DFT results

When Ti₆IrSe₂ [P-62m] is calculated with r2SCAN (remark: metallic, and in good metals electrons carry most of the heat), the B/G is 2.05, the longitudinal wave velocity is 5.80 km s⁻¹, the sound velocity vT (shear mode) is 3.15 km s⁻¹, the average sound velocity is 3.52 km s⁻¹, the ΘD is 414 K and the minimum lattice thermal conductivity is 1.1 W/(m·K).
We ran r2SCAN on an interfacial Se_Ge or Se_Si defect in the Si₀.₇₅Ge₀.₂₅/Si(110) heterostructure (2D concentration of 1.19×10¹⁴ atoms per cm²) (remark: the alloy is an ordered stand-in) and found that its energy on the substitutional site in the interior of Si relative to the main interface site is 0.06 eV, its ΔE vs. main interface site (Si site, atomic layer 5 of Si) is 0.06 eV, its relative energy (Si site in the 3rd Si atomic layer vs. main interface site) is 0.06 eV, its E_rel (substitutional, Si atomic layer 2, main interface site = 0) is 0.05 eV, its energy on the substitutional site in the first atomic layer of Si relative to the main interface site is 0.06 eV and its ΔE vs. main interface site (Ge site, Si₀.₇₅Ge₀.₂₅ atomic layer 1) is 0.00 eV.
We ran r²SCAN+U on SrCaFeSnO₆ [F-43m] and found that its net spin moment is 0.40 μB/atom.
When Ta₂Au [Fmmm] is calculated with r2SCAN, the interband imaginary permittivity ε″ at 3 eV is 17 and the interband imaginary permittivity ε″ at 5 eV is 13.
When Ca₄LuO(BO₃)₃ [Cm] is calculated with r2SCAN, the atomic volume is 12.2 Å³/atom.
We ran r²SCAN with HSE06 band edges on a Ni-site vacancy (V_Ni) in Ti₂Ni₂GaSb [I-42d] and found that its number of unpaired spins in charge state +1 is 1 and its number of unpaired spins in charge state 0 is 0.00.
We ran r²SCAN shifted to the HSE06 gap on Co₄SnS₈ [F-43m] and found that its direct-transition absorption coefficient α(589 nm) is 36 per μm and its η_max of an ideal 0.5 μm thick solar cell (direct transitions only) is 32.1 %.
We ran r²SCAN with spin–orbit coupling on Zr₃Co₂In₂ [Cmmm] and found that its m_orb(Co) for M ∥ b is 0.049 μ_B.
When Sc₁₁Zn₄Al₉ [Cmmm] is calculated with r2SCAN, the scandium 3d occupation number per atom is 2.0, the barycentre of the filled part of the Sc 3d band referenced to the Fermi energy is -1.66 eV, the zinc 3d occupation number per atom is 9.9, the barycentre of the filled part of the Zn 3d band referenced to the Fermi energy is -7.62 eV, the aluminum 3p occupation number per atom is 2.6 and the barycentre of the filled part of the Al 3p band referenced to the Fermi energy is -2.56 eV.
We ran r²SCAN with HSE06 band edges on F substituting for O (F_O) in MgP₂O₆ [C2/c] (8f (0.03, 0.38, 0.4)) and found that its zero-phonon transition energy for hole capture by the q = -1 defect is 4.68 eV, its reorganization energy for hole capture by the q = -1 defect is 2.06 eV, its average phonon energy ⟨ħω⟩ for hole trapping at a defect of charge -1 is 74 meV, its Huang–Rhys factor S (lower bound, hole capture, q = -1) is 28.0, its classical barrier for nonradiative hole capture in charge state -1 is 0.83 eV and its vertical emission energy for radiative hole capture by the -1 state is 2.62 eV.
When a neutral Ga-site vacancy (V_Ga) in GaNbO₄ [C2/m] (Ga-rich conditions) is calculated with r2SCAN, the formation energy E_f is 9.57 eV.
When electrons in BaAl₂Si₃O₄N₄ [Cmc2₁] is calculated with r²SCAN with spin–orbit coupling, the Seebeck coefficient (1e+18 cm⁻³ doping, 600 K) is -515 μV/K, the Seebeck coefficient (1e+19 cm⁻³ doping, 600 K) is -319 μV/K, the Seebeck coefficient (1e+20 cm⁻³ doping, 600 K) is -142 μV/K and the Seebeck coefficient (1e+21 cm⁻³ doping, 600 K) is -38 μV/K.
We ran rMS-RPBEl on NiSbSn [R-3m] (-1.5% biaxial strain in the (0001) plane) and found that its calculated VBM–CBM gap is 0.00 eV.
We ran HSE06 with spin–orbit coupling on electrons in Ca3Ir(CN)3 [P63/m] and found that its Seebeck coefficient (1e+18 cm⁻³ doping, 900 K) is -602 μV/K, its Seebeck coefficient (1e+19 cm⁻³ doping, 900 K) is -405 μV/K, its Seebeck coefficient (1e+20 cm⁻³ doping, 900 K) is -215 μV/K and its Seebeck coefficient (1e+21 cm⁻³ doping, 900 K) is -70 μV/K.
When CoRhTe4 [P21/c] is calculated with r2SCAN, the net spin moment is 0.31 μB/atom.
When LaRuIrGa₂ [I-4m2] is calculated with r2SCAN, the ρλ product along the least favorable axis is 34.9 ×10⁻¹⁶ Ω m².
When Pd₇GaAs₂Te₂ [I4/mmm] is calculated with r2SCAN, the palladium 4d occupation number per atom is 9.2, the barycentre of the filled part of the Pd 4d band referenced to the Fermi energy is -3.29 eV, the gallium 4s occupation number per atom is 1.3, the barycentre of the filled part of the Ga 4s band referenced to the Fermi energy is -6.47 eV, the gallium 4p occupation number per atom is 2.0 and the barycentre of the filled part of the Ga 4p band referenced to the Fermi energy is -3.87 eV.
We ran r2SCAN on DyCuGe [P6₃mc] and found that its unscreened plasma energy ħω_pl is 2.2 eV, its root-mean-square Fermi velocity is 0.47 ×10⁶ m/s, its logarithmic moment ωln of the Eliashberg function is 13 meV, its λ-weighted rms phonon frequency √⟨ω²⟩ is 16 meV, its λ⟨(ħω)²⟩ is 34 meV² and its λ-weighted median phonon energy is 14 meV.
When NbWMo₂Si₈ [Pmmm] is calculated with optPBE-vdW, the ΔHf is -0.31 eV/atom.
When N substituting for O (N_O) in NaCaSiO₃(OH) [P2₁] (site 2a: 0.29 0.69 0.29) is calculated with r²SCAN with HSE06 band edges, the (+2/+1) thermodynamic transition level above the valence band edge is 0.91 eV, the (+2/+1) thermodynamic transition level below the conduction band edge is 5.39 eV, the (+1/0) thermodynamic transition level above the valence band edge is 2.08 eV, the (+1/0) thermodynamic transition level below the conduction band edge is 4.21 eV, the (0/−1) thermodynamic transition level above the valence band edge is 2.31 eV and the (0/−1) thermodynamic transition level below the conduction band edge is 3.98 eV.
We ran PET-OMat-S (machine-learned potential) on In₅P₄As [R3m] and found that its lowest zone-center optical phonon frequency (negative if imaginary) is 35.59 cm^-1, its directionally averaged lattice thermal conductivity κL at 300 K is 30.16 W/(m·K), its phonon thermal conductivity κph in the plane normal to c at 300 K is 32.72 W/(m·K), its c-axis lattice thermal conductivity at 300 K is 25.02 W/(m·K) and its average κL at 300 K (isotopically pure) is 30.27 W/(m·K).
We ran HSE06 on Fr₂(OH)Br [P2₁/m] and found that its calculated VBM–CBM gap is 4.34 eV.
When AlCrO₂Cl₂ [Pmm2] is calculated with r²SCAN+U+rVV10, the closest Al–O contact distance is 1.92 angstrom, the closest Cr–O contact distance is 1.94 angstrom, the closest Al–Cl contact distance is 2.30 angstrom and the closest Cr–Cl contact distance is 2.32 angstrom.
We ran r²SCAN with HSE06 band edges on Be vacancy in zinc-blende BeSe [F-43m] (in the growth that favours it most) (remark: further charges may be stable) and found that its formation energy in the +2 charge state with the Fermi level at the valence band maximum is 2.72 eV, its formation energy in the -1 charge state with the Fermi level at the valence band maximum is 2.61 eV and its formation energy in the -2 charge state with the Fermi level at the valence band maximum is 4.34 eV.